Simulation summary

Task: estimate the PBEsol+DMFT result for the point defect Pd_Co in ZrCoNiSn (space group F-43m) (1 in 8).
Answer: largest lasting moment of a d shell in the paramagnet 0.574 μB and largest instantaneous moment of a d shell 1.472 μB

Task: estimate the PBEsol+DMFT result for the (100) LaRhNiSnSb surface (space group P4/nmm) (6.6 Å film).
Answer: largest lasting moment of a d shell in the paramagnet 0.127 μB, largest instantaneous moment of a d shell 1.183 μB and mass enhancement of the quasiparticles 1.187

Task: estimate the PBEsol+DMFT result for Mg2Sc3MnS8 (space group R-3m).
Answer: largest lasting moment of a d shell in the paramagnet 3.846 μB and largest instantaneous moment of a d shell 3.984 μB

Q: What does PBEsol+DMFT give for Ba2MnWO6 (space group I4/mmm) (remark: not the ground state)?
A: The largest lasting moment of a d shell in the paramagnet is 4.777 μB and the largest instantaneous moment of a d shell is 4.799 μB.